hexagonal Ca5Ni15B4(0001) in P63/mmc, outermost layer Ca, subsurface 3 Ni, 2 B, Ca, 3 Ni, CaNi2, 3 Ni, Ca, 2 B, 3 Ni, Ca, Ni, Ca, 3 Ni and 2 B; r2SCAN; E_vac − EF: 1.81 eV
monoclinic GeAsP in C2; r²SCAN+rVV10 and r²SCAN (remark: signs depend on the cell's orientation); piezoelectric strain tensor component d34: -0.2 pC/N; piezoelectric strain tensor component d36: -1.2 pC/N
Nb3MoGa in Imma; r2SCAN; calculated VBM–CBM gap: 0.00 eV
ZnIn2Se3S in P1; r²SCAN and r²SCAN+rVV10 (remark: signs depend on the cell's orientation); EO coefficient r51: 0.21 pm/V; EO coefficient r11: 0.21 pm/V; EO coefficient r12: 0.18 pm/V; EO coefficient r42: -0.17 pm/V; EO coefficient r61: 0.17 pm/V; EO coefficient r32: -0.15 pm/V
monoclinic BiMo2O7 in P21/m; r²SCAN+rVV10; maximum local moment m_max: 0.05 μ_B; μ_0M_s: 0.00 T; absolute spin polarisation at the Fermi level: 3 %
orthorhombic AlTi2N3 in Immm; r2SCAN; cell volume per atom: 9.1 Å³ per atom
Ti4V2Mo in R-3m; r2SCAN; ε1 at 633 nm: -1.8; ε2 at 633 nm: 19
triclinic Ag2Cr3TaS8 in P1; HSE06; calculated smallest direct gap: 1.54 eV; calculated E_gap with SO coupling: 1.47 eV